DFT results

At the HSE06 level, Cu2GeO3 (Cm) shows a unit-cell volume (24 atoms) of 278.5 Å³.

At the PET-OMAD-S (machine-learned potential) level, YGaAl2N4 (P-42m) shows a volume of the unit cell (Z = 1) of 99.19 Å³ and a volume per atom of 12.40 Å³.

At the MACE-MPA-0 (machine-learned potential) level, Mg3SbBi (P3m1) shows a conventional cell volume (Z = 1) of 139.9 Å³.

At the PBEsol level, Pd4In3Sn3 (P2/c) shows a unit-cell volume of 403.0 Å³ and a number of atoms in the cell of 20.

At the PET-OMat-S (machine-learned potential) level, TiTa2NiSi4 (Pmm2) shows a cell volume (Z = 1) of 118.3 Å³.

According to rev-vdW-DF2, Mo2S3Se (P3m1) has a unit-cell volume (6 atoms) of 112.0 Å³ and a volume per atom of 18.67 Å³.

At the HSE06 level, BeCdSn2P4 (I-4) shows a conventional cell volume of 358.4 Å³ and a number of formula units Z of 2.

At the r2SCAN level, RaReF6 (R-3m) shows a volume of the conventional unit cell (hexagonal axes, Z = 3) of 377.8 Å³.

At the r2SCAN level, Ca2CN2Cl2 (C2/m) shows a unit-cell volume of 256.7 Å³ and a number of atoms in the cell of 14.

According to r²SCAN+rVV10, RbCuHfTe3 (Cmcm) has a volume of the unit cell (Z = 4) of 718.1 Å³ and a volume per atom of 29.92 Å³.

According to r2SCAN, NaCuHgSiSSe3 (P1) has a unit cell volume (8 atoms) of 192.5 Å³.

At the r²SCAN+D3(BJ) level, Hf3Se4Te2 (C2/m) shows a unit cell volume of 491.3 Å³ and a number of atoms in the cell of 18.

According to r2SCAN, OsTc5N3 (R3m) has a cell volume V (hexagonal axes) of 299.4 Å³, a number of atoms in the cell of 27 and a volume per atom of 11.09 Å³.

According to r2SCAN, KSr3SbO6 (R-3c) has a unit cell volume (hexagonal axes, 66 atoms) of 1012 Å³ and a volume per atom of 15.34 Å³.

At the PBEsol level, LaNi2S4 (I41/a) shows a volume of the unit cell of 518.4 Å³ and a number of formula units Z of 4.

According to PET-OMAD-S (machine-learned potential), CuIn4GaS8 (F-43m) has a volume of the unit cell (Z = 4) of 1168 Å³.

According to r²SCAN+rVV10, In2SiSe5 (P21/c) has a unit cell volume of 895.0 Å³, a number of atoms in the cell of 32 and a volume per atom of 27.97 Å³.

According to SevenNet-l3i5 (machine-learned potential), Y3ScS4 (Pm-3m) has a cell volume V (Z = 1) of 163.5 Å³.

At the r2SCAN level, CoPdSi4 (R-3m) shows a unit cell volume (hexagonal axes, Z = 6) of 506.3 Å³ and a volume per atom of 14.06 Å³.

At the HSEsol level, IrSiTe (P21/c) shows a conventional cell volume (Z = 4) of 224.6 Å³.

According to PET-OMat-S (machine-learned potential), SnGe4 (R3m) has a unit cell volume (hexagonal axes, 30 atoms) of 793.1 Å³.

At the HSE06 level, RbNaCu2H4 (F-43m) shows a unit cell volume of 442.3 Å³ and a number of formula units Z of 4.

According to LDA, KH (R3m) has a volume of the unit cell (hexagonal axes) of 244.7 Å³ and a number of formula units Z of 6.

According to PBEsol, ZrHfPd2Si4 (Pm) has a volume of the conventional unit cell (8 atoms) of 127.0 Å³.

At the PBEsol level, collapsed tetragonal calcium iron arsenide shows a unit cell volume (10 atoms) of 158.0 Å³ and a volume per atom of 15.80 Å³.

According to r2SCAN, Y2Rh2Al3 (C2/m) has a cell volume V of 266.4 Å³ and a number of atoms in the cell of 14.

According to SG4, Y3Pd2Mg (P4/mmm) has a volume of the unit cell of 136.0 Å³ and a number of atoms in the cell of 6.

At the vdW-DF2 level, Ti3S2O4 (C2/m) shows a conventional cell volume of 295.9 Å³ and a number of atoms in the cell of 18.

At the r2SCAN level, Y3Pd7Si4 (C2/m) shows a unit cell volume of 476.6 Å³ and a number of atoms in the cell of 28.

At the r2SCAN level, TaCu (Pm-3m) shows a volume of the conventional unit cell (Z = 1) of 29.77 Å³.

According to r2SCAN, Sc2Cu2Ga (P4/mbm) has a cell volume V (Z = 2) of 167.5 Å³ and a volume per atom of 16.75 Å³.

According to r²SCAN+rVV10, Ru2FeSn (Fm-3m) has a conventional cell volume (Z = 4) of 234.2 Å³ and a volume per atom of 14.64 Å³.